First-principles data

TaMo2 [P4/mmm, no. 123], (110)-oriented surface, d_slab = 6.7 Å; HSE06; electronic density of states near the Fermi level (within about 0.2 eV): 0.905 states/eV per atom
SrCaMn(PO4)2 [P-1, no. 2]; HSE06; largest unsigned sphere-projected magnetic moment among manganese sites: 4.16 μ_B
RaLu2F8 [C2/m, no. 12]; r²SCAN; shear elastic modulus: 43.4 GPa; Young's modulus: 113 GPa; Poisson's ratio ν: 0.30; D_calc: 7.90 g/cm³; bulk modulus: 94.9 GPa; elastic anisotropy index Aᵁ: 0.99
Ba2Pd2Al [R-3m, no. 166]; r2SCAN+rVV10; absorption cross section per unit volume of a small sphere in water from 400 to 700 nm: 30 μm²/μm³; absorption cross section per unit volume of a small sphere in water from 700 to 1350 nm: 7.6 μm²/μm³
Li2PtH2 [Immm], holes; r2SCAN + SOC (remark: The undoped crystal's own electrons and holes change the coefficient by 10 μV/K or more up to 10²¹ per cm³ at 300 K, up to 10²¹ at 600 K and up to 10²¹ at 900 K, and the second set's often at heavier doping and lower temperature too. Those values hang on the overlap, and on giving electrons and holes the same relaxation time. r2SCAN can close a real gap. HSE06 gives these bands no gap); largest ratio of power factor to scattering time at room temperature: 1.1 ×10¹⁰ W/(m K² s); largest ratio of power factor to scattering time at 600 K: 4.6 ×10¹⁰ W/(m K² s); largest ratio of power factor to scattering time at 900 K: 6.2 ×10¹⁰ W/(m K² s)
Au5Zn5Al2 [R-3m, no. 166]; r²SCAN; reflectance at 450 nm: 74 %; reflectance at 550 nm: 74 %; reflectance at 633 nm: 74 %; reflectance at 650 nm: 74 %
MgInSn2 [P4/mmm, no. 123]; r²SCAN; resistivity–mean free path product along the worst axis: 11.0 ×10⁻¹⁶ Ω m²
La5As4Sb [Immm, no. 71]; r²SCAN; cell length a: 4.426 Å; b: 6.288 Å; unit-cell parameter c: 22.20 Å